{"compound": "AgZnGaS3", "space_group": "#8", "method": "r2SCAN meta-GGA", "mass-specific heat capacity at 300 K [J/(g K)]": 0.404}
{"compound": "Li8TaNb7O24", "space_group": "#146", "method": "r2SCAN meta-GGA", "mass-specific heat capacity at 300 K [J/(g K)]": 0.607}